Computed values

At the r2SCAN with HSE06 band edges level, a niobium-on-molybdenum substitution (Nb(Mo)) in La3Mo4O16F (#2) (site 2i at 0.31 0.09 0.01) (remark: further charges may be stable) shows a no. of unpaired e⁻ (charge 0) of 1 and a no. of unpaired e⁻ (charge -1) of 0.00.